[r2SCAN] BaCu5As3 (space group Cmcm): total magnetic moment = 0.00 μB per formula unit
[rVV10] NpNi2Ge2 (space group I4/mmm) (remark: not the ground state): net magnetic moment per formula unit = 4.02 μB
[r2SCAN] ScInO3 (space group R3c): total spin moment = 0.00 μB per formula unit
[r2SCANh] tin arsenide (space group Pbam): total magnetic moment = 0.00 μB per formula unit
[r2SCAN+rVV10] K3Cu(CN)4 (space group R3c): magnetic moment = 0.00 μB per formula unit
[r2SCAN+U] RbBaBiF6 (space group Cc): total spin moment = 0.00 μB per formula unit
[r2SCAN] RbKHfO2(O2) (space group C2/c): net moment = 0.00 μB/formula unit
[HSE06] MnCoPd2Ni2 (space group P2/m) (remark: another spin order may be lower): total magnetic moment = 9.12 μB per formula unit
[r2SCAN] diiron silicide (space group P-3m1) (remark: doubtful; other calculations of this phase find no net moment): magnetic moment = 2.01 μB per formula unit
[PBEsol] Cr5Al2C3 (space group R-3m) (remark: other calculations of this phase find no net moment): net moment = 1.68 μB/formula unit
[r2SCAN] MgCdZnP2 (space group P3m1): net moment per formula unit = 0.00 μB
[rVV10] Eu2ZnGe2OS6 (space group P-421m) (remark: in its own antiferromagnetic order): net moment per formula unit = 0.00 μB
[r2SCAN] CaMgCu4 (space group F-43m): magnetic moment = 0.00 μB per formula unit
[r2SCAN+U] BaFeF5 (space group C2/c): net moment = 0.00 μB per formula unit
[r2SCAN] Cs3CuZnTe2I2 (space group I-4m2): magnetic moment = 0.00 μB/formula unit
[LDA] ScMn2 (space group Fd-3m) (remark: doubtful): total spin moment = 0.00 μB per formula unit
[HSE06] cesium metaphosphate (space group P21/c): total magnetic moment = 0.00 μB/formula unit
[r2SCAN+rVV10] BaCaSb (space group I4/mmm): total magnetic moment = 0.00 μB per formula unit
[PBE] YBiSe3 (space group P21/m): total magnetic moment per formula unit = 0.00 μB
[r2SCAN] PtSiSb (space group P213): net moment = 0.00 μB/formula unit
[WC] L10 PtFe (space group P4/mmm) (remark: not the ground state): total spin moment per formula unit = 0.00 μB
[r2SCAN] PdPt2S3 (space group P42/mmc): net magnetic moment = 0.00 μB per formula unit
[LDA] rutile VO2 (space group P42/mnm): magnetic moment = 0.85 μB per formula unit
[PBE] KMn2O5 (space group P-1): total magnetic moment per formula unit = 1.01 μB
[r2SCAN] Ba2TaMoO6 (space group P4/mmm): total spin moment = 0.00 μB/formula unit
[r2SCAN+rVV10] CdBrCl (space group Pnma): net moment per formula unit = 0.00 μB
[r2SCAN] tetragonal sodium niobate (space group P4/mbm): net magnetic moment = 0.00 μB per formula unit
[r2SCAN+rVV10] silver cyanide (space group R3m): net magnetic moment = 0.00 μB per formula unit
[LDA] NpPt2 (space group Fd-3m) (remark: another spin order may be lower): magnetic moment per formula unit = 3.90 μB
[r2SCAN+rVV10] Nb3AlSi2Sb3 (space group Pmmn): magnetic moment per formula unit = 0.00 μB
[r2SCAN] Gd4Bi2O9 (space group P-3m1): total magnetic moment per formula unit = 0.00 μB
[LDA] Co2Pd6Ni (space group Fmmm): total spin moment = 6.72 μB per formula unit